First-principles data

* S6SnTaZr (P3m1), at the lattice parameters of ZrTaSnSe6: r2SCAN+D3(BJ) lowest optical-branch frequency at the BZ center (negative for an imaginary mode) 13.32 cm⁻¹
* CrO8RuSr4 (Cmmm): r2SCAN+U effective density of states in the valence band at 300 K 2e+20 per cm³, ΔE to next VB (same spin) 0.00 eV, energy separation between the spin-up and spin-down valence-band maxima 0.22 eV